Compound; Space group; Theory; Remark; Result
Mn3Fe; Pm-3m; DFT-r2SCAN; doubtful; "cell volume 41.23 Å³; number of formula units Z 1"
PbYCuS3; Pnma; DFT-r2SCAN; -; cell volume (24 atoms) 522.7 Å³
Zr2MgO5; Cmcm; rigid-ion Morse (force field); -; "cell volume 442.0 Å³; number of atoms in the cell 32; volume per atom 13.81 Å³"
palladium selenite; P2_1/m; rev-vdW-DF2; -; "cell volume (10 atoms) 150.8 Å³; volume per atom 15.08 Å³"